With r²SCAN+rVV10 with HSE06 band edges, we obtain for P43212 SiO2(101) on F-43m SiGe(110) a valence offset (film less substrate) of -4.20 eV and a conduction offset (film less substrate) of 2.38 eV.

With LDA, we obtain for Sn2CdMg3O6 (Pm, No. 6) a calculated widest gap near the Fermi level of 1.320 eV and a calculated gap between filled and empty levels of 1.320 eV.

Calculations on AgY3N (211) (Pm-3m, No. 221) with r²SCAN yield a surface energy of 1.24 J/m².

Calculations on Nb4SiTe4 (Pbam, No. 55) (calculated at 600 K) with r²SCAN+rVV10 yield a median speed (heat carriers along the worst direction) of 1.2 km/s and a median lifetime (heat carriers along the worst direction) of 84 ps.

With r²SCAN, we obtain for Mg3Nb2O8 (Cmce) a mean on site force constant (Mg) of 159 N/m, a mean on site force constant (Nb) of 727 N/m and a mean on site force constant (O) of 240 N/m.

With r²SCAN, we obtain for Au2Sc3 (P4/mbm, No. 127) a colour CIELAB (L*) of 78, a colour CIELAB (a*) of 2, a colour CIELAB (b*) of 17 and a colour CIELAB (C*) of 17.

Calculations on Be4LiP3 (I4mm, No. 107) with HSE06 yield a calculated band gap of 1.12 eV.

With r²SCAN, we obtain for BaSi7P10 (P1, No. 1) a mean Bader charge (Ba) of 1.48 e, a mean Bader charge (Si) of 2.06 e and a mean Bader charge (P) of -1.59 e.